First-principles data

* Ta2WMo (Fm-3m): optB86b-vdW cell volume 267.1 Å³, number of formula units Z 4, volume per atom 16.69 Å³
* MoTaTe4 (P-6m2): DFT-LDA cell volume (6 atoms) 146.9 Å³